crystal; space group; method; remark; result
V3Ta2Al; P4/mmm, no. 123; AM05; -; "volume of the unit cell 89.50 Å³; number of formula units Z 1; volume per atom 14.92 Å³"
YV5Co3; Pmm2, no. 25; DFT (r2SCAN); -; "cell volume 512.6 Å³; number of formula units Z 4"
K2PdS2; Cmc21, no. 36; OFR2; -; cell volume V (Z = 4) 484.7 Å³
Sc2SiO5 (scandium oxyorthosilicate); P21/c, no. 14; DFT (r2SCAN); -; conventional cell volume (Z = 4) 354.9 Å³
Zr4MoN4; I4/m, no. 87; MS-PBEl; -; unit cell volume (18 atoms) 229.6 Å³
Y2Bi3SbO8Br2; I4mm; MACE-MPA-0+D3(BJ) (machine-learned potential); -; volume of the unit cell (Z = 2) 541.1 Å³
LuInGa2O6; R3; MACE-MPA-0 (machine-learned potential); -; "conventional cell volume (hexagonal axes) 345.4 Å³; number of atoms in the cell 30; volume per atom 11.51 Å³"
CdZnAl3GaO8; R3m, no. 160; MACE-MPA-0 (machine-learned potential); -; "unit cell volume (hexagonal axes) 443.1 Å³; number of formula units Z 3; volume per atom 10.55 Å³"
MgPtCu2; P4/mmm, no. 123; hybrid DFT (HSE06); -; unit-cell volume (Z = 1) 55.26 Å³
FeCuO; P4/nmm, no. 129; DFT (PBEsol); not the ground state; unit cell volume (Z = 2) 61.45 Å³
ScRhH3; Cmcm, no. 63; DFT (r2SCAN); -; unit cell volume (Z = 4) 173.8 Å³
ordered In0.5Ga1.5O3; Cm, no. 8; DFT (PBE); -; volume of the conventional unit cell (20 atoms) 237.3 Å³
CsMnI3 (cesium manganese iodide); P63/mmc, no. 194; SevenNet-l3i5 (machine-learned potential); -; "volume of the conventional unit cell 418.0 Å³; number of formula units Z 2"
CuPt-ordered InGaSb2; R3m; DFT (PBE); -; "unit-cell volume (hexagonal axes, 12 atoms) 399.2 Å³; volume per atom 33.27 Å³"
ZrSeTe; P2/m, no. 10; rev-vdW-DF2; doubtful: it relaxed to a cell whose proportions differ from the given one's by over 8%; "unit cell volume 166.8 Å³; number of formula units Z 2"
C12H8AgN5O3; C2, no. 5; CHGNet 0.3.0+D3(BJ) (machine-learned potential); -; volume of the unit cell (Z = 2) 625.7 Å³